DFT results

Ca2Ir4Ga3Ge (space group P-4m2) was studied in r2SCAN meta-GGA, where its N(EF) with SOC equals 0.39 per eV per atom.
Co5Ir (space group C2/m) was studied in r2SCAN meta-GGA, where its DOS at EF equals 0.72 per eV per atom.
Within r2SCAN meta-GGA, AuCu2 (space group I4/mmm) is found to have an average interband contribution to Im(ε) in the 800–2500 nm range of 16.
Within r2SCAN+rVV10, F6Hg3Se2Sn (space group P-3m1) is found to have a Bader partial charge averaged over Hg sites of 0.64 e, a Bader partial charge averaged over Sn sites of 2.83 e, a Bader partial charge averaged over Se sites of -0.07 e and a Bader partial charge averaged over F sites of -0.77 e.
pyrochlore Y2Hf2O7 (space group Fd-3m) was studied in r2SCAN meta-GGA, where its hull distance equals 34 meV atom⁻¹, its E_coh per atom equals 7.55 eV atom⁻¹, its calculated density equals 7.51 g/cm3 and its energy of formation including the spin-orbit interaction equals -3.833 eV atom⁻¹.
Within r2SCAN meta-GGA, Sr2Cu2ZrSe5 (space group C2/m) (remark: without LO-TO splitting) is found to have a highest phonon wavenumber at q = 0 (without LO–TO splitting) of 215 1/cm.
PdGeAs4 (space group P21/c) was studied in r2SCAN meta-GGA, where its Bader partial charge averaged over Pd sites equals -0.09 e, its Bader partial charge averaged over Ge sites equals 0.52 e and its Bader partial charge averaged over As sites equals -0.11 e.
Within r2SCAN meta-GGA, Ag2S2Se2SiSr (space group C2) is found to have a V/N of 24 Å³/atom.
the olivine GeMn2S4(010) surface (terminated by half a plane of Mn over S, from the bulk band edges) was studied in r2SCAN meta-GGA, where its E_vac − E_CBM equals 3.9 eV.
Within r2SCAN+rVV10, a pentaniobium trisilicide (110) [I4/mcm]/zirconia(110) [Fm-3m] stack is found to have a shortest nearest-neighbour distance across the interface of 2.07 Å and a dipole potential step across the interface of 1.63 eV.
CoIr3Sc2Si4 (space group P-4m2) was studied in r2SCAN meta-GGA, where its V/N equals 15 Å³/atom.
GaRh2Ta (space group I4/mmm) was studied in r2SCAN meta-GGA, where its principal EFG component Vzz at the Rh site equals -2.77 ×10²¹ V/m², its (Vxx − Vyy)/Vzz at the Rh site equals 0.00, its principal EFG component Vzz at the Ta site equals -6.29 ×10²¹ V/m², its (Vxx − Vyy)/Vzz at the Ta site equals 0.00, its magnitude of the Ta quadrupole coupling constant equals 482 MHz and its highest ν_NQR(Ta) equals 103 MHz.
HHgI (space group C2) was studied in r2SCAN+rVV10, where its effective mass of holes at 20° to the bc-plane normal equals 4.0 m_e, its mh* along b equals 4.1 m_e and its hole effective mass along [10−1] equals 8.0 m_e.
Within HSE06 + spin-orbit coupling, Ge/Zn0.6875Cd0.3125S0.875Te0.125 on Ge(110) is found to have a VBO (Ge − Zn0.6875Cd0.3125S0.875Te0.125) of 1.555 eV, a calculated band gap Eg of Ge of 0.716 eV and a calculated band gap Eg of Zn0.6875Cd0.3125S0.875Te0.125 of 2.149 eV.
the Ga2AsSb(001)–ditantalum boride interface was studied in r2SCAN meta-GGA, where its interfacial energy equals 1.31 J/m2.
Zr3RhIrAuZn3 (space group P-6) was studied in r2SCAN meta-GGA, where its enthalpy of formation equals -0.7 eV atom⁻¹.
Within r2SCAN meta-GGA, Ge2Mn2Ni (space group Pmc2_1) is found to have a Bader partial charge averaged over Mn sites of 0.51 e, a Bader partial charge averaged over Ni sites of -0.22 e and a Bader partial charge averaged over Ge sites of -0.40 e.
ordered Ba0.5Sr0.5Br2 (space group R-3m) was studied in r2SCAN+rVV10, where its hull distance equals 30 meV atom⁻¹, its E_coh per atom equals 4.15 eV atom⁻¹ and its calculated density equals 4.27 g/cm3.
BiNi6Sb (space group Cmmm) was studied in r2SCAN meta-GGA (remark: without LO-TO splitting), where its highest phonon wavenumber at q = 0 (without LO–TO splitting) equals 247 1/cm.
Within PET-OMAD-S (machine-learned potential), Pb2Mg2SSe3 (space group P4mm) is found to have a V/N of 24 Å³/atom.
half-Heusler HfRuSb was studied in PBEsol + spin-orbit coupling, where its plasma frequency ωp equals 4.0 eV, its root-mean-square Fermi velocity equals 0.33 ×10⁶ m/s, its N(EF) for both spins equals 1.13 per eV per atom, its electron–phonon coupling constant λ equals 0.62, its λtr equals 0.65 and its phonon energy at which the cumulative transport electron-phonon coupling reaches half its total equals 16 meV.
Ge4PbSeTe4 (space group I4/mmm) was studied in r2SCAN meta-GGA, where its calculated density equals 6.595 g/cm3, its mean nearest-neighbour distance equals 2.936 Å, its a-axis lattice constant equals 4.255 Å, its lattice constant c equals 30.24 Å and its avg. NN distance at the Ge site (6 neighbors) equals 3.002 Å.
Within r2SCAN meta-GGA, Ca2MgTeO6 (space group C2/m) is found to have a principal EFG component Vzz at the Ca site of -2.56 ×10²¹ V/m², a (Vxx − Vyy)/Vzz at the Ca site of 0.44, a magnitude of the Ca quadrupole coupling constant of 2.53 MHz, a highest ν_NQR(Ca) of 0.531 MHz, a principal EFG component Vzz at the Mg site of 0.35 ×10²¹ V/m² and a (Vxx − Vyy)/Vzz at the Mg site of 1.
Within r2SCAN+U+rVV10, F8Ge2Ti (space group C2/m) is found to have an intralayer electron effective mass of 13 m_e, an electron DOS effective mass of 18 m_e, an effective density of states in the conduction band at room temperature of 2e+21 per cm³, a spacing of the two lowest CBs of 0.00 eV, an effective mass (holes) of 2.1 m_e and an effective mass of holes within the layers of 2.3 m_e.